Calculated properties

NaAgZr2F11 (space group P-1, no. 2) / DFT (r2SCAN) / bulk modulus: 31 GPa
MoRu2Zn (space group Fm-3m, no. 225) / MACE-MPA-0 (machine-learned potential) / volume: 14.3 Å³/atom
Gd2SCl4 (space group C2/c, no. 15) / DFT (r2SCAN) / quadrupole coupling size (S): 2.93 MHz / highest NQR line (S): 1.48 MHz
Ni2ZrGa (space group P63/mmc) / DFT (r2SCAN) / mean Bader charge (Ni): -0.82 e / mean Bader charge (Zr): 1.66 e / mean Bader charge (Ga): -0.01 e
CdSe(0001) covered by Fe3Si / r2SCAN with HSE06 band edges (remark: this method failed a lab check: a barrier's change between two contacts on one III–V crystal; this method failed a lab check: a barrier's change between two nitrides or other such compounds on Si or Ge) / electron barrier: -0.25 eV / hole barrier: 1.66 eV
ordered In0.4Ga0.6 (space group R-3m, no. 166) / DFT (r2SCAN) / electrons per atom (filled shells, Ga 4p): 1.9 / band centre from the Fermi level (filled shells, Ga 4p): -4.15 eV
TaIr3(100) on top of Cu3TaS4(100) / r2SCAN+rVV10 with HSE06 band edges (remark: this method failed a lab check: a barrier's change between two metals on one substrate) / electron barrier: 1.20 eV / hole barrier: 1.65 eV
Li3Ce3PaS8 (space group R-3m) / DFT (r2SCAN) / electron density of states mass: 1.1 m_e / effective density of conduction states at 300 K: 2.9e+19 per cm³ / distance to the next conduction band of its spin: 0.05 eV / distance to the conduction bottom of the other spin: 0.23 eV / hole mass: 21 m_e / hole density of states mass: 6.7 m_e
Gd2Cr3S12 (space group P-1, no. 2) / DFT (r2SCAN) / magnetic moment: 0.00 μB/atom
PbZrO3 (lead zirconate) (space group R-3, no. 148) / GW (G₀W₀@r2SCAN) / theoretical smallest direct gap: 4.848 eV
CsKNaUCl6 (space group F-43m, no. 216) / PBEsol+U / largest spin moment on one atom: 2.954 μB
Rb2MgHgF6 (space group Fm-3m) / PET-MAD-S 1.6 (machine-learned potential) / volume: 15.7 Å³/atom
YPb2SbO6 (space group C2/m, no. 12), shear strain of +1.5% between the [001] and [010] directions / DFT (r2SCAN) / lowest optical phonon at the zone centre (negative if imaginary): -41.82 cm⁻¹
TiPd8Zn2 (space group Immm) / DFT (r2SCAN) / permittivity at 633 nm (ε1): -4.4 / permittivity at 633 nm (ε2): 32
RaPo (space group Fm-3m, no. 225), temperature: 300 / Boltzmann equation in PET-MAD, on a structure that the potential relaxed and DFT didn't / share of the lattice thermal conductivity that is tunnelling between modes at 300 K by the Boltzmann equation in a learned potential: 1.00 % / share of the heat-carrying phonons' scattering that is by four-phonon collisions at 300 K by the Boltzmann equation in a learned potential: 23.0 % / free path beyond which half of the heat is carried at 300 K by the Boltzmann equation in a learned potential: 25.3 nm / lattice thermal conductivity along a at 300 K by the Boltzmann equation in a learned potential: 4.20 W/(m K) / lattice thermal conductivity along b at 300 K by the Boltzmann equation in a learned potential: 4.20 W/(m K) / lattice thermal conductivity along c at 300 K by the Boltzmann equation in a learned potential: 4.20 W/(m K)
Ca3Ge5 (space group Cmcm, no. 63) / DFT (r2SCAN) / volume: 22.5 Å³/atom